At the r²SCAN level, dhcp Pd shows a stiffness matrix element C11 of 278 GPa, a stiffness matrix element C12 of 146 GPa, a stiffness matrix element C13 of 131 GPa, a stiffness matrix element C33 of 281 GPa and a stiffness matrix element C44 of 41.0 GPa. At the r²SCAN+rVV10 level, La8AsP3Se4 in R-3m shows a stiffness matrix element C11 of 131 GPa, a stiffness matrix element C12 of 40.2 GPa, a stiffness matrix element C13 of 57.4 GPa, a stiffness matrix element C33 of 110 GPa, a stiffness matrix element C44 of 61.1 GPa and a stiffness matrix element C14 of -23.8 GPa. According to r²SCAN, Nd2CuO4 in Cmce has a stiffness matrix element C44 of 67.7 GPa, a stiffness matrix element C55 of 97.5 GPa and a stiffness matrix element C66 of 42.3 GPa. According to r²SCAN, Y₂IrSn₂ in C2/m has a stiffness matrix element C44 of 49.7 GPa, a stiffness matrix element C55 of 48.3 GPa, a stiffness matrix element C66 of 43.9 GPa, a stiffness matrix element C15 of -1.0 GPa, a stiffness matrix element C25 of 10.0 GPa and a stiffness matrix element C35 of 5.9 GPa.